DFT results

Formula & Space group & Case & Functional & Result \\
\hline
SrTe (strontium monotelluride) & P6$_3$/mmc & at a pressure of 4.5 GPa & HSE06 hybrid DFT & lowest zone-center optical phonon frequency (negative if imaginary) 93.32 cm^-1 \\
Ga5AlP2As4 & R3 & +1.2% uniaxial strain along [1-100] & GFN1-xTB (tight binding) & lowest zone-center optical phonon frequency (negative if imaginary) 54.30 cm^-1 \\
Hf2PtPd & P4/mmm & - & DFT (PBEsol) & lowest zone-center optical phonon frequency (negative if imaginary) -49.88 cm^-1 \\
Al$_2$O$_6$PbZr & Amm2 & - & SevenNet-l3i5 (machine-learned potential) & lowest zone-center optical phonon frequency (negative if imaginary) 79.23 cm^-1 \\
CrIr$_5$ & Cmmm & - & DFT (PBEsol) & lowest zone-center optical phonon frequency (negative if imaginary) 118.0 cm^-1 \\
B$_2$In$_2$O$_4$SSe & Cm & - & SevenNet-0 (machine-learned potential) & lowest zone-center optical phonon frequency (negative if imaginary) 46.62 cm^-1 \\
Cd$_3$MgS$_2$Se$_2$ & R3m & - & r2SCAN meta-GGA & lowest zone-center optical phonon frequency (negative if imaginary) 51.51 cm^-1 \\
MgMoN$_2$ & P6$_3$/mmc & -1% [0001] uniaxial strain & DFT (PBEsol) & lowest zone-center optical phonon frequency (negative if imaginary) 125.9 cm^-1; average lattice thermal conductivity at 300 K 57.64 W m⁻¹ K⁻¹; κ$_{lat}$ ⊥ c at 300 K 70.60 W m⁻¹ K⁻¹; c-axis phonon thermal conductivity κ$_{ph}$ at T = 300 K 31.70 W m⁻¹ K⁻¹; Tr(κ$_L$)/3 at 300 K with zero isotopic mass variance 71.59 W m⁻¹ K⁻¹ \\
LaAlTa2O8 & P2/m & - & PET-OMAD-S (machine-learned potential) & lowest zone-center optical phonon frequency (negative if imaginary) -27.53 cm^-1 \\
CuInTe$_2$ (copper indium ditelluride) & I-42d & -1% biaxial strain parallel to (110) & HSE06 hybrid DFT & lowest zone-center optical phonon frequency (negative if imaginary) 50.56 cm^-1 \\
C$_4$CrSiTi$_2$ & P3m1 & - & DFT (PBEsol) & lowest zone-center optical phonon frequency (negative if imaginary) 94.73 cm^-1 \\
MoTe$_8$TiW$_2$ & Pmm2 & - & r2SCAN+rVV10 & lowest zone-center optical phonon frequency (negative if imaginary) 22.14 cm^-1 \\